Crystal & Space group & Functional & Result \\
\hline
Pr2(CO3)3 & I213 & r2SCAN meta-GGA & cell volume V 846.2 Å³; number of atoms in the cell 56 \\
tetragonal cobalt gallium nitride (CoGa2N3) & P-4m2 & r2SCAN meta-GGA & cell volume V 130.8 Å³; number of formula units Z 2 \\
orthorhombic indium copper vanadium fluoride (InCu2VF7) & Imma & PBE+U & cell volume V 629.6 Å³; number of formula units Z 4 \\
NaCa2BiO & P4/mmm & WC & cell volume V (5 atoms) 107.9 Å³; volume per atom 21.57 Å³ \\
monoclinic MoSnSSe3 & Pm & BEEF-vdW & cell volume V 155.6 Å³; number of formula units Z 1 \\
cubic intermetallic CsK2Bi & Fm-3m & DFT (PBEsol) & cell volume V (Z = 4) 659.3 Å³ \\
cubic intermetallic Fe4Co3Pt & Im-3m & PET-OMat-S (machine-learned potential) & cell volume V (Z = 2) 196.8 Å³; volume per atom 12.30 Å³ \\
half-Heusler lithium zinc nitride & - & SCAN & cell volume V 115.0 Å³; number of formula units Z 4 \\